Computed values

| Formula | Symmetry | Method | Result |
|---|---|---|---|
| La₂PTe | R3̄m | r2SCAN+rVV10 | real part of the relative permittivity at 633 nm 6.5; imaginary permittivity ε″ at 633 nm 1.6 |
| Hf₅S₈ | C2/m | DFT (r2SCAN) | real part of the relative permittivity at 633 nm 0.62; imaginary permittivity ε″ at 633 nm 4.2 |
| La₂YP₃ | I4/mmm | r2SCAN+rVV10 | real part of the relative permittivity at 633 nm 8.4; imaginary permittivity ε″ at 633 nm 8.5 |
| SrPd₂In₂ | P4/nmm | DFT (r2SCAN) | real part of the relative permittivity at 633 nm -12; imaginary permittivity ε″ at 633 nm 9.6 |
| Ti₃Nb₃Pt₂ | R32 | DFT (r2SCAN) | real part of the relative permittivity at 633 nm -6.8; imaginary permittivity ε″ at 633 nm 38 |
| AcCuGa6 | P4/mmm | DFT (r2SCAN) | real part of the relative permittivity at 633 nm -0.37; imaginary permittivity ε″ at 633 nm 24 |
| Ti₂Pd₃Cu₂ | C2/m | DFT (r2SCAN) | real part of the relative permittivity at 633 nm 9.5; imaginary permittivity ε″ at 633 nm 26 |
| Pd₄AuHgAs | P4/mmm | DFT (r2SCAN) | real part of the relative permittivity at 633 nm -6.1; imaginary permittivity ε″ at 633 nm 21 |
| Y₃Pd₃In₂Sn | Amm2 | DFT (r2SCAN) | real part of the relative permittivity at 633 nm 3.3; imaginary permittivity ε″ at 633 nm 18 |
| ZrRhSi | P2₁/m | DFT (r2SCAN) | real part of the relative permittivity at 633 nm 8.2; imaginary permittivity ε″ at 633 nm 24 |
| V5MnRu4 | P4/mmm | DFT (r2SCAN) | real part of the relative permittivity at 633 nm 7.4; imaginary permittivity ε″ at 633 nm 32 |
| Zn7Ga12Al | R-3 | DFT (r2SCAN) | real part of the relative permittivity at 633 nm -41; imaginary permittivity ε″ at 633 nm 31 |
| Sc₄Ni₃Al₁₆ | P4/mmm | DFT (r2SCAN) | real part of the relative permittivity at 633 nm 5.8; imaginary permittivity ε″ at 633 nm 24 |
| La2CS | R-3m | DFT (r2SCAN) | real part of the relative permittivity at 633 nm 5.6; imaginary permittivity ε″ at 633 nm 5.9 |
| Ba2AgZn2 | C2/m | DFT (r2SCAN) | real part of the relative permittivity at 633 nm -9.7; imaginary permittivity ε″ at 633 nm 9.1 |
| RhCuIn₂ | P4/mmm | DFT (r2SCAN) | real part of the relative permittivity at 633 nm 1.1; imaginary permittivity ε″ at 633 nm 9.5 |
| ZrAgGaAl | Pmmm | DFT (r2SCAN) | real part of the relative permittivity at 633 nm 5.9; imaginary permittivity ε″ at 633 nm 17 |
| ScZrIrAg | F4̄3m | DFT (r2SCAN) | real part of the relative permittivity at 633 nm -0.46; imaginary permittivity ε″ at 633 nm 10 |
| LaSi10 | P63/mmc | DFT (r2SCAN) | real part of the relative permittivity at 633 nm -5.9; imaginary permittivity ε″ at 633 nm 42 |
| CaSc₂Pd₉ | P4/mmm | DFT (r2SCAN) | real part of the relative permittivity at 633 nm 14; imaginary permittivity ε″ at 633 nm 18 |
| BaInGe | P6₃/mmc | DFT (r2SCAN) | real part of the relative permittivity at 633 nm 11; imaginary permittivity ε″ at 633 nm 17 |
| Nb₃Mo₃Si₂ | R32 | DFT (r2SCAN) | real part of the relative permittivity at 633 nm 8.2; imaginary permittivity ε″ at 633 nm 31 |
| CaCu₃Ir₄O₁₂ | Im3̄ | DFT (r2SCAN) | real part of the relative permittivity at 633 nm 5.7 |
| Cu₃Ag | R3̄m | DFT (r2SCAN) | real part of the relative permittivity at 633 nm -11; imaginary permittivity ε″ at 633 nm 6.5 |
| Sc6Ni5Sn | Cmmm | DFT (r2SCAN) | real part of the relative permittivity at 633 nm 3.6; imaginary permittivity ε″ at 633 nm 9.3 |
| LaNiRuAs2 | P4/nmm | DFT (r2SCAN) | real part of the relative permittivity at 633 nm 5.7; imaginary permittivity ε″ at 633 nm 16 |
| CuZn₄Ga | I4/mcm | DFT (r2SCAN) | real part of the relative permittivity at 633 nm -23; imaginary permittivity ε″ at 633 nm 30 |
| PtAu₂Sn₄ | C2/m | DFT (r2SCAN) | real part of the relative permittivity at 633 nm -9.9; imaginary permittivity ε″ at 633 nm 25 |
| YSc₂PdO | P4/mmm | DFT (r2SCAN) | real part of the relative permittivity at 633 nm 2.2; imaginary permittivity ε″ at 633 nm 13 |
| Ag₄Au₈Si | Pmm2 | DFT (r2SCAN) | real part of the relative permittivity at 633 nm -18; imaginary permittivity ε″ at 633 nm 7.8 |
| TiRuAs | Pnma | DFT (r2SCAN) | real part of the relative permittivity at 633 nm 6.2; imaginary permittivity ε″ at 633 nm 25 |
| PbTaSe₂ | P6̄m2 | DFT (r2SCAN) | real part of the relative permittivity at 633 nm 2.6; imaginary permittivity ε″ at 633 nm 9.3 |